Simulation summary

## Ba2SnPb3Te6 (Cm)
PET-MAD-S 1.6 (machine-learned potential) results
volume of the conventional unit cell (Z = 2): 896.1 Å³
volume per atom: 37.34 Å³

## trigonal C<sub>4</sub>Hf<sub>5</sub>Ta (P3m1)
PET-OMat-S (machine-learned potential) results
volume of the conventional unit cell: 149.6 Å³
number of formula units Z: 1

## Sc2InAl3Cd3O12 (Cm)
r²SCAN results
conventional cell volume: 504.9 Å³
number of formula units Z: 2
volume per atom: 12.02 Å³

## MgCr2O4 (Cmc21)
vdW-DF-C09 results
unit cell volume: 257.7 Å³
number of formula units Z: 4
volume per atom: 9.202 Å³

## rhombohedral Co<sub>5</sub>Rh<sub>2</sub> (R-3m)
GGA-PBEsol results
unit-cell volume (hexagonal axes, 21 atoms): 243.1 Å³
volume per atom: 11.57 Å³

## tetragonal AlCo<sub>5</sub>Ti<sub>4</sub> (P4/mmm)
GGA-PBEsol results
unit cell volume: 123.7 Å³
number of formula units Z: 1
volume per atom: 12.37 Å³

## α-B<sub>2</sub>O<sub>3</sub> (P3<sub>1</sub>21)
r2SCAN0 results
volume of the unit cell (15 atoms): 135.0 Å³
volume per atom: 9.000 Å³

## trigonal As<sub>2</sub>F<sub>2</sub>O<sub>6</sub>Ti (P-3m1)
r2SCAN+D3(BJ) results
unit-cell volume: 151.9 Å³
number of formula units Z: 1

## orthorhombic AsGa<sub>6</sub>Sb<sub>5</sub> (Pmm2)
DFT-LDA results
unit cell volume (12 atoms): 327.0 Å³

## trigonal Hg<sub>4</sub>MgS<sub>5</sub> (P3m1)
MACE-MPA-0 (machine-learned potential) results
unit cell volume (20 atoms): 526.2 Å³

## orthorhombic GaIn<sub>4</sub>PSb<sub>4</sub> (Imm2)
SevenNet-0 (machine-learned potential) results
volume of the conventional unit cell: 660.9 Å³
number of formula units Z: 2
volume per atom: 33.04 Å³

## CuHgInS3 (P1)
r²SCAN results
unit cell volume (Z = 1): 136.5 Å³
volume per atom: 22.75 Å³